| Formula | Symmetry | Theory | Result |
|---|---|---|---|
| rhombohedral BN | - | DFT-LDA | cell volume V (hexagonal axes, Z = 3) 51.37 Å³ |
| ZrTi3S2O6 | C2/m | DFT (PBE) | unit cell volume 315.1 Å³; number of formula units Z 2 |
| Tl2Cd2Te3 | Pnnm | r2SCAN meta-GGA | unit-cell volume (Z = 2) 484.5 Å³ |
| BaSiS3 | C2/m | r2SCAN meta-GGA | unit-cell volume 507.7 Å³; number of atoms in the cell 20; volume per atom 25.38 Å³ |
| Cs2SnClBr5 | I4mm | DFT (PBEsol) | unit cell volume 619.8 Å³; number of formula units Z 2; volume per atom 34.43 Å³ |
| MgTaPt2 | P4/mmm | DFT (PBEsol) | unit cell volume (Z = 1) 62.57 Å³ |
| Pt2Ni2GeSi3 | Pm | DFT (PBEsol) | cell volume 109.9 Å³; number of formula units Z 1 |
| Rb2TeO4 | I-42m | DFT (PBEsol) | conventional cell volume 409.7 Å³; number of formula units Z 2; volume per atom 29.26 Å³ |